| compound | space group | theory | static refractive index n(0) | high-frequency dielectric constant ε_∞ | index of refraction n for 589 nm light | birefringence in the long-wavelength limit | double refraction for 589 nm light | V_d |
|---|---|---|---|---|---|---|---|---|
| ZnFeGaO4 | Imma | r2SCAN+U shifted to the HSE06 gap | 2.02 | 4.09 | 2.08 | 0.032 | 0.040 | 23 |
| ordered Rb0.5Na0.5CdBr3 | R3 | r2SCAN+rVV10 shifted to the HSE06 gap | 1.90 | 3.62 | 1.97 | 0.002 | 0.004 | 16 |